- ScZr₁₂Zn₃ [P4/mmm]: r2SCAN meta-GGA unscreened plasma energy of free electrons 2.58 eV, least unscreened plasma energy over polarisations 2.33 eV, lowest plasmon 16.11 eV, plasmonic quality −ε1/ε2 at 633 nm 0.33, sunlight absorbed by an opaque piece 36 %, daylight through a 10 nm film 22 %
- Na₄LiNi₅O₁₀ [C2/m]: HSE06 hybrid DFT sizes of the largest moments within atomic spheres (Ni) 0.92 μB, sizes of the largest moments within atomic spheres (O) 0.14 μB
- CaNiAl₆ [P4/mmm]: r2SCAN meta-GGA elastic constant (C11) 145 GPa, elastic constant (C12) 32.6 GPa, elastic constant (C13) 62.5 GPa, elastic constant (C33) 133 GPa, elastic constant (C44) 55.1 GPa, elastic constant (C66) 49.1 GPa
- Ti₈C₄N [R3̄m]: r2SCAN meta-GGA interband ε2 (3 eV) 14, interband ε2 (5 eV) 9.0
- Hf₄AuC₃ [P6₃/mmc]: r2SCAN meta-GGA bulk modulus 194 GPa
- GdHg [Pm3̄m]: r2SCAN meta-GGA interband ε2 (3 eV) 9.8, interband ε2 (5 eV) 5.6
- Cs₂NaCrO₄ [P2₁]: r2SCAN+U site moments (Cr) 0.77 μB
- Cs₂HfF₄Cl₂ [C2/m]: HSE06+BSE binding energy of the lowest direct exciton 2.384 eV, energy of the lowest bright exciton 4.878 eV, refractive index at 589 nm with excitons 1.703
- Sc₃AgZn₈ [P3m1]: r2SCAN meta-GGA elastic constant (C11) 160 GPa, elastic constant (C12) 59.9 GPa, elastic constant (C13) 58.1 GPa, elastic constant (C33) 172 GPa, elastic constant (C44) 50.2 GPa, elastic constant (C14) 10.1 GPa
- CePrGeBr₂ [P3m1]: r2SCAN+rVV10 (remark: 4f levels left out) calculated band gap 0.10 eV
- MgSe₂O₆F₂ [P3̄]: r2SCAN+rVV10 volume 14.2 Å³ per atom
- SrCu₂Al₉ [I4₁/amd]: r2SCAN meta-GGA mean Bader charge (Sr) 1.30 e, mean Bader charge (Cu) -1.68 e, mean Bader charge (Al) 0.23 e